First-principles data

Within DFT (r2SCAN), GaCr3TiSe8 (gallium chromium titanium selenide) (R3m, rhombohedral) is found to have a highest lattice vibrational frequency of 328 cm-1, a highest zone-center longitudinal optical phonon frequency of 325 cm-1, an average phonon frequency ⟨ω⟩ of 178 cm-1, a Debye temperature from the mean phonon frequency of 342 K, a max. phononic bandgap width of 10 cm-1 and a ZPE of 33.1 meV atom⁻¹.

Within r²SCAN+U, BiCoIrO6 (bismuth cobalt iridium oxide) (P4_2nm, tetragonal) (remark: may be too low, without LO-TO splitting) is found to have a highest lattice vibrational frequency of 706 cm-1.

Within r²SCAN+rVV10, KLiTe (potassium lithium telluride) (P4/nmm, tetragonal) is found to have a highest lattice vibrational frequency of 348 cm-1, a highest zone-center longitudinal optical phonon frequency of 348 cm-1, an average phonon frequency ⟨ω⟩ of 158 cm-1, a Debye temperature from the mean phonon frequency of 302 K, a max. phononic bandgap width of 110 cm-1 and a ZPE of 29.3 meV atom⁻¹.

Within DFT (r2SCAN), NaSr3TaO6 (sodium strontium tantalum oxide) (R-3c, rhombohedral) is found to have a highest lattice vibrational frequency of 729 cm-1, an average phonon frequency ⟨ω⟩ of 285 cm-1, a Debye temperature from the mean phonon frequency of 547 K, a max. phononic bandgap width of 78 cm-1, a ZPE of 53.0 meV atom⁻¹ and a specific isochoric heat capacity c_v at T = 298 K of 0.406 J/(g K).

Within DFT (r2SCAN), Tb3Au3Sb4 (I-43d) is found to have a highest lattice vibrational frequency of 172 cm-1, an average phonon frequency ⟨ω⟩ of 102 cm-1, a Debye temperature from the mean phonon frequency of 196 K, a max. phononic bandgap width of 0 cm-1, a ZPE of 19.0 meV atom⁻¹ and a specific isochoric heat capacity c_v at T = 298 K of 0.157 J/(g K).

Within DFT (r2SCAN), Cu2ZnO4 (copper zinc oxide) (R3m, rhombohedral) (remark: may be too low, without LO-TO splitting) is found to have a highest lattice vibrational frequency of 648 cm-1.

Within r²SCAN+rVV10, ThSe3 (thorium selenide) (P2_1/m, monoclinic) is found to have a highest lattice vibrational frequency of 293 cm-1, an average phonon frequency ⟨ω⟩ of 129 cm-1, a Debye temperature from the mean phonon frequency of 248 K, a max. phononic bandgap width of 86 cm-1, a ZPE of 24.1 meV atom⁻¹ and a specific isochoric heat capacity c_v at T = 298 K of 0.204 J/(g K).

Within DFT (r2SCAN), YScO2S (P4mm, tetragonal) is found to have a highest lattice vibrational frequency of 721 cm-1, a highest zone-center longitudinal optical phonon frequency of 652 cm-1, an average phonon frequency ⟨ω⟩ of 312 cm-1, a Debye temperature from the mean phonon frequency of 599 K, a max. phononic bandgap width of 8 cm-1 and a ZPE of 58.1 meV atom⁻¹.

AgRuO4 (silver ruthenium oxide) (I-4, tetragonal) was studied in DFT (r2SCAN) (remark: may be too low, without LO-TO splitting), where its highest lattice vibrational frequency equals 847 cm-1.